Ca3Au4Sn2 [C2/m]
functional: r2SCAN
energy of formation: -0.8 eV per atom

ZnAl2B28 [P1], electron carriers
functional: r2SCAN + SOC
remark: The undoped crystal's own electrons and holes change the coefficient by 10 μV/K or more up to 10¹⁹ per cm³ at 900 K, and the second set's often at heavier doping and lower temperature too. Those values hang on the gap, and on giving electrons and holes the same relaxation time. r2SCAN usually makes a gap too narrow. HSE06 gives these bands a gap of 1.27 eV
Seebeck coefficient at 300 K (doping 1e+18 per cm³): -560 μV/K
Seebeck coefficient at 300 K (doping 1e+19 per cm³): -364 μV/K
Seebeck coefficient at 300 K (doping 1e+20 per cm³): -182 μV/K
Seebeck coefficient at 300 K (doping 1e+21 per cm³): -43 μV/K

La4Rh2Sn [Cc]
functional: r2SCAN
states at the Fermi level: 0.67 per eV per atom

GdI4 [C2/m]
functional: r2SCAN+rVV10
hole mass (at 3° from [10−1]): 1.6 m_e
hole mass (at 21° from [101]): 6.1 m_e
hole mass (along b): 26 m_e

AgCuGeSe3 [Cc], electron carriers
functional: r2SCAN + SOC
remark: The undoped crystal's own electrons and holes change the coefficient by 10 μV/K or more up to 10¹⁸ per cm³ at 300 K, up to 10¹⁹ at 600 K and up to 10²⁰ at 900 K, and the second set's often at heavier doping and lower temperature too. Those values hang on the gap, and on giving electrons and holes the same relaxation time. r2SCAN usually makes a gap too narrow. HSE06 gives these bands a gap of 0.41 eV
highest power factor over relaxation time (with a coefficient of at least 100 microvolt per K, 300 K): 1.1 ×10¹⁰ W/(m K² s)
highest power factor over relaxation time (with a coefficient of at least 100 microvolt per K, 600 K): 14 ×10¹⁰ W/(m K² s)

LiTiSn(PO4)3 [R3c]
functional: r2SCAN
volume: 13 Å³ per atom

YAuS2 [Pnma]
functional: r2SCAN
elastic constant (C44): 6.1 GPa
elastic constant (C55): 24.6 GPa
elastic constant (C66): 21.1 GPa

TaON [C2/m], O on N's site, site 4i at 0.05 0 0.86, in the growth that favours it most
functional: r2SCAN with HSE06 band edges
remark: further charges may be stable
formation energy with Fermi level at valence band top (charge +1): -2.57 eV